Simulation summary

Ca₂GaN [Cmcm, No. 63] by r2SCAN+rVV10 -> total spin moment per formula unit 0.00 μB
CoNi₈In₇ [Cm, No. 8] by r2SCAN meta-GGA (remark: the magnetic order is undecided) -> net moment per formula unit 1.87 μB
C₂S₄O₆F₄ [P2₁/c, No. 14] by r2SCAN+rVV10 -> magnetic moment 0.00 μB/formula unit
MnPt₄Cu₃ [R-3m, No. 166] by r2SCAN meta-GGA -> net magnetic moment 0.00 μB/formula unit